{"formula": "Li3O4P", "sg": "I-42m, No. 121", "xc": "r2SCAN meta-GGA", "cell volume V [Å³]": 153.0, "number of atoms in the cell": 16}
{"formula": "Co3Pt2Si5", "sg": "C2/m, No. 12", "xc": "r2SCAN meta-GGA", "cell volume V [Å³]": 248.1, "number of atoms in the cell": 20}
{"formula": "AsBeK", "sg": "P6_3/mmc, No. 194", "xc": "r2SCAN meta-GGA", "cell volume V [Å³]": 135.8, "number of atoms in the cell": 6}
{"formula": "AuBiSe2", "sg": "P3m1, No. 156", "xc": "SevenNet-0 (machine-learned potential)", "remark": "doubtful: it relaxed to a cell whose proportions differ from the given one's by over 8%", "cell volume V (Z = 1) [Å³]": 121.4}
{"formula": "CdFrI3", "sg": "Pm-3m, No. 221", "xc": "GGA-PBEsol", "cell volume V (5 atoms) [Å³]": 205.8, "volume per atom [Å³]": 41.17}
{"formula": "Rb", "sg": "Fm-3m, No. 225", "xc": "PET-OMat-S (machine-learned potential)", "cell volume V (4 atoms) [Å³]": 365.6}
{"formula": "AgAl3Ga3Sr", "sg": "P4mm, No. 99", "xc": "r²SCAN+SOC", "cell volume V (8 atoms) [Å³]": 162.4, "volume per atom [Å³]": 20.31}
{"formula": "Ga2SeTe", "sg": "P6_3mc, No. 186", "xc": "r²SCAN+D3(BJ)", "cell volume V [Å³]": 219.5, "number of formula units Z": 2}
{"formula": "C4Cs3N4Rb", "sg": "Fmm2, No. 42", "xc": "MACE-MPA-0 (machine-learned potential)", "cell volume V [Å³]": 1429, "number of formula units Z": 4}
{"formula": "AlFeNiTa", "sg": "I-4m2, No. 119", "xc": "SevenNet-0 (machine-learned potential)", "cell volume V [Å³]": 105.3, "number of atoms in the cell": 8}
{"formula": "AsCuGa2S2", "sg": "I-4m2, No. 119", "xc": "r2SCAN meta-GGA", "cell volume V [Å³]": 239.6, "number of formula units Z": 2}
{"formula": "Ga2Hf6Pd", "sg": "P-62m, No. 189", "xc": "GGA-PBEsol", "cell volume V (9 atoms) [Å³]": 173.7}
{"formula": "CuSi2V", "sg": "C2, No. 5", "xc": "r2SCAN meta-GGA", "cell volume V [Å³]": 1767, "number of atoms in the cell": 144}
{"formula": "C5Hf2Zr3", "sg": "R-3m, No. 166", "xc": "PET-OMat-S (machine-learned potential)", "cell volume V (hexagonal axes) [Å³]": 385.2, "number of atoms in the cell": 30, "volume per atom [Å³]": 12.84}
{"formula": "HgIn2Te2", "sg": "P-3m1, No. 164", "xc": "r²SCAN+rVV10", "cell volume V (Z = 1) [Å³]": 183.8}
{"formula": "Ruddlesden–Popper Ba3O7Zr2", "xc": "DFT-LDA", "cell volume V [Å³]": 371.2, "number of formula units Z": 2}
{"formula": "TaHfWMo", "sg": "P4mm", "xc": "DFT-LDA", "cell volume V [Å³]": 66.69, "number of atoms in the cell": 4}
{"formula": "Ir2O6Sr", "sg": "P-31m, No. 162", "xc": "r²SCAN-L", "cell volume V [Å³]": 127.2, "number of formula units Z": 1}
{"formula": "O7SrV2Zn", "sg": "P2_1/c, No. 14", "xc": "r2SCAN meta-GGA", "cell volume V (44 atoms) [Å³]": 589.2}
{"formula": "Cd2SeS", "sg": "P3m1", "xc": "HSE06 hybrid DFT", "cell volume V [Å³]": 109.0, "number of formula units Z": 1}
{"formula": "Ca2(C2O4)Cl2·2H2O", "sg": "C2/m, No. 12", "xc": "r²SCAN+rVV10", "cell volume V [Å³]": 368.3, "number of atoms in the cell": 32}
{"formula": "Li2InAlSe4", "sg": "I-4", "xc": "PBEsol+D3", "cell volume V (16 atoms) [Å³]": 376.7}
{"formula": "RbCdF3", "sg": "Pm-3m", "xc": "WC", "cell volume V [Å³]": 85.71, "number of formula units Z": 1}
{"formula": "Fe3InO6", "sg": "R3, No. 146", "xc": "GGA-PBEsol", "cell volume V (hexagonal axes, Z = 3) [Å³]": 315.8, "volume per atom [Å³]": 10.53}
{"formula": "Au6Mn2Pd3", "sg": "C2/m, No. 12", "xc": "GGA-PBEsol", "cell volume V (22 atoms) [Å³]": 350.3}
{"formula": "Al2S2Se2Sr", "sg": "Cccm, No. 66", "xc": "r2SCAN meta-GGA", "cell volume V (28 atoms) [Å³]": 712.7}
{"formula": "MgO6Sr2W", "sg": "P4/mbm, No. 127", "xc": "GGA-PBEsol", "cell volume V [Å³]": 251.2, "number of atoms in the cell": 20}
{"formula": "RhAl3S6", "sg": "R-3", "xc": "r2SCAN meta-GGA", "cell volume V (hexagonal axes) [Å³]": 525.7, "number of formula units Z": 3, "volume per atom [Å³]": 17.52}
{"formula": "IrMo3Zr2", "sg": "R-3m, No. 166", "xc": "optB88-vdW", "cell volume V (hexagonal axes) [Å³]": 325.2, "number of atoms in the cell": 18}
{"formula": "vacancy-ordered double perovskite Cs2HfI6", "xc": "HISS", "cell volume V [Å³]": 1643, "number of formula units Z": 4}
{"formula": "Al3Si2Y3Zn", "sg": "P-62m, No. 189", "xc": "MS-PBEl", "cell volume V (Z = 1) [Å³]": 177.2, "volume per atom [Å³]": 19.69}
{"formula": "Li2TbMg4", "sg": "I4/mmm", "xc": "r2SCAN meta-GGA", "cell volume V (14 atoms) [Å³]": 325.1, "volume per atom [Å³]": 23.22}